Calculated properties

| crystal | symmetry | theory | unit cell volume (hexagonal axes) [Å³] | number of formula units Z | volume per atom [Å³] |
|---|---|---|---|---|---|
| SrPtAuZn | R3m | MACE-MPA-0 (machine-learned potential) | 277.8 | 3 | 23.15 |